DFT results

Task: estimate the DFT-r2SCAN result for LaMg3Rh (space group P21/m).
Answer: hyperbolic spectral bandwidth Δ(ħω) 0.00 eV and mean ε2 over 800–2500 nm (interband only, no Drude term) 52

Task: estimate the DFT-r2SCAN result for Sr2Cu6ZnAl (space group C2/m).
Answer: hyperbolic spectral bandwidth Δ(ħω) 0.00 eV and mean ε2 over 800–2500 nm (interband only, no Drude term) 44

Q: What does DFT-r2SCAN give for CuGa₂LaPt₂ (space group Cmmm)?
A: The hyperbolic spectral bandwidth Δ(ħω) is 0.00 eV and the mean ε2 over 800–2500 nm (interband only, no Drude term) is 34.

Q: What does DFT-r2SCAN give for GaInScY (space group P4mm)?
A: The hyperbolic spectral bandwidth Δ(ħω) is 0.00 eV and the mean ε2 over 800–2500 nm (interband only, no Drude term) is 32.

Task: estimate the DFT-r2SCAN result for ordered Ba₀.₅Sr₀.₅Hg₂ (space group P6/mmm).
Answer: hyperbolic spectral bandwidth Δ(ħω) 0.00 eV and mean ε2 over 800–2500 nm (interband only, no Drude term) 29

Task: estimate the DFT-r2SCAN result for AuInSn (space group P4₂/mmc).
Answer: hyperbolic spectral bandwidth Δ(ħω) 0.00 eV and mean ε2 over 800–2500 nm (interband only, no Drude term) 45

Task: estimate the DFT-r2SCAN result for AgSnZn (space group C2/m).
Answer: hyperbolic spectral bandwidth Δ(ħω) 0.00 eV and mean ε2 over 800–2500 nm (interband only, no Drude term) 47

Q: What does DFT-r2SCAN give for AgAu₂Pt (space group P4/mmm)?
A: The hyperbolic spectral bandwidth Δ(ħω) is 0.00 eV and the mean ε2 over 800–2500 nm (interband only, no Drude term) is 22.

Task: estimate the DFT-r2SCAN result for CCo₂Zr₈ (space group C2/m).
Answer: hyperbolic spectral bandwidth Δ(ħω) 0.00 eV and mean ε2 over 800–2500 nm (interband only, no Drude term) 45

Task: estimate the DFT-r2SCAN result for PdAgZn5 (space group Imma).
Answer: hyperbolic spectral bandwidth Δ(ħω) 0.00 eV and mean ε2 over 800–2500 nm (interband only, no Drude term) 41

Task: estimate the DFT-r2SCAN result for BaCa₂Zn₃ (space group P4/mmm).
Answer: hyperbolic spectral bandwidth Δ(ħω) 0.00 eV and mean ε2 over 800–2500 nm (interband only, no Drude term) 29

Task: estimate the DFT-r2SCAN result for Ca2AuGa (space group P21/m).
Answer: hyperbolic spectral bandwidth Δ(ħω) 0.00 eV and mean ε2 over 800–2500 nm (interband only, no Drude term) 35

Task: estimate the DFT-r2SCAN result for La4Ni (space group I4/m).
Answer: hyperbolic spectral bandwidth Δ(ħω) 0.00 eV and mean ε2 over 800–2500 nm (interband only, no Drude term) 49

Task: estimate the DFT-r2SCAN result for Ga₄LaRu (space group Cmcm).
Answer: hyperbolic spectral bandwidth Δ(ħω) 0.00 eV and mean ε2 over 800–2500 nm (interband only, no Drude term) 46

Q: What does DFT-r2SCAN give for Sc5Rh4In (space group P4/mmm)?
A: The hyperbolic spectral bandwidth Δ(ħω) is 0.00 eV and the mean ε2 over 800–2500 nm (interband only, no Drude term) is 41.

Task: estimate the DFT-r2SCAN result for SrAu2Zn (space group R-3m).
Answer: hyperbolic spectral bandwidth Δ(ħω) 0.00 eV and mean ε2 over 800–2500 nm (interband only, no Drude term) 25